crystal & symmetry & functional & result \\
\hline
Ba4Ag3In & #25 & r²SCAN & unit cell volume (Z = 1) 301.0 Å³ \\
β-Ga2Se3 & #9 & PET-OMat-S (machine-learned potential) & unit cell volume 524.0 Å³; number of atoms in the cell 20 \\